Simulation summary

DFT-r2SCAN predicts that tetragonal AgCsCl₂ has a unit-cell volume of 253.2 Å³ and a number of atoms in the cell of 8.
rev-vdW-DF2 predicts that Ni(ClO4)2 in R-3 has a unit cell volume (hexagonal axes) of 426.7 Å³, a number of formula units Z of 3 and a volume per atom of 12.93 Å³.
r2SCAN+D4 gives C38H22 in P21/c a volume of the unit cell of 1236 Å³ and a number of atoms in the cell of 120.
r2SCAN+SOC predicts that ZnZrHfMg in #99 has a cell volume V (4 atoms) of 80.55 Å³.
DFT-r2SCAN predicts that SiC in Pbca has a conventional cell volume of 172.3 Å³ and a number of atoms in the cell of 16.
DFT-r2SCAN predicts that BeB₂C₂ in #57 has a cell volume V of 156.4 Å³, a number of formula units Z of 4 and a volume per atom of 7.820 Å³.
DFT-PBEsol gives In in #139 a unit cell volume (2 atoms) of 51.05 Å³.
PET-OMat-S (machine-learned potential) gives rhombohedral NbKO₃ in #160 a cell volume V (hexagonal axes, Z = 3) of 205.4 Å³.
revTPSS gives VTaN₂ in #187 a unit cell volume (Z = 1) of 39.00 Å³.
r2SCAN+rVV10 gives GdWO4Br in P-1 a conventional cell volume of 500.4 Å³ and a number of atoms in the cell of 28.
MACE-MPA-0 (machine-learned potential) gives Sc2IrAgAl4 in Amm2 a volume of the conventional unit cell (16 atoms) of 281.6 Å³.
DFT-r2SCAN gives CaBa₂Si₂O₅Br₄ in #90 a cell volume (Z = 4) of 1386 Å³ and a volume per atom of 24.75 Å³.
DFT-PBEsol gives Al₄Ag₂La₃ in #12 a cell volume of 423.3 Å³ and a number of atoms in the cell of 18.
PET-OMat-S (machine-learned potential) gives CsTaTe3 in P63/mmc a unit-cell volume (10 atoms) of 389.3 Å³.
WC gives Te in #152 (remark: doubtful: it relaxed to a cell whose proportions differ from the given one's by over 8%) a unit cell volume of 95.41 Å³ and a number of atoms in the cell of 3.
DFT (LDA) gives KPS in #11 a volume of the conventional unit cell of 152.1 Å³ and a number of atoms in the cell of 6.
DFT-PBE gives VTiCN in P4/mmm a volume of the unit cell of 37.59 Å³, a number of formula units Z of 1 and a volume per atom of 9.399 Å³.
DFT-r2SCAN predicts that ZnSrBaF₆ in #44 has a volume of the conventional unit cell (Z = 2) of 274.6 Å³.
SOGGA gives LaY3AgAu in I4/mmm a unit cell volume of 618.0 Å³ and a number of atoms in the cell of 24.
SevenNet-0+D3(BJ) (machine-learned potential) gives AgGaSe2 in P-4m2 a cell volume V of 98.23 Å³ and a number of formula units Z of 1.
DFT-r2SCAN gives In₅Mg₃ in #65 a cell volume V of 375.5 Å³ and a number of formula units Z of 2.
DFT (LDA) gives Pt₂Se₃Te in #164 a unit cell volume of 251.4 Å³, a number of formula units Z of 2 and a volume per atom of 20.95 Å³.
PBE+U predicts that TiFeKF₆ in #74 has a unit cell volume of 597.6 Å³ and a number of atoms in the cell of 36.
PET-OMat-S (machine-learned potential) predicts that GaIn2BP4 in Pm has a unit cell volume (8 atoms) of 167.8 Å³ and a volume per atom of 20.97 Å³.
r2SCAN+rVV10 predicts that Ag₂SrSb₂ in #129 has a unit cell volume of 257.3 Å³ and a number of atoms in the cell of 10.
DFT-r2SCAN predicts that Nb2CAs MAX phase in P63/mmc has a unit cell volume of 115.0 Å³ and a number of atoms in the cell of 8.
DFT-r2SCAN gives BaI₂ in #225 a conventional cell volume (Z = 4) of 576.6 Å³.
r2SCAN+rVV10 gives Be₂SrS₃ in #63 a unit-cell volume (24 atoms) of 445.0 Å³.
DFT-r2SCAN predicts that Bi₂ZnLa₆ in #189 has a cell volume V (Z = 1) of 298.8 Å³.
DFT-r2SCAN predicts that TiMoN2 in P-6m2 has a cell volume V (4 atoms) of 45.58 Å³ and a volume per atom of 11.40 Å³.
PET-OMat-S (machine-learned potential) gives Ge₂SiC in #156 a unit cell volume of 67.31 Å³, a number of atoms in the cell of 4 and a volume per atom of 16.83 Å³.
r2SCAN+rVV10 gives YTe₂ in #129 a volume of the unit cell (6 atoms) of 173.5 Å³ and a volume per atom of 28.92 Å³.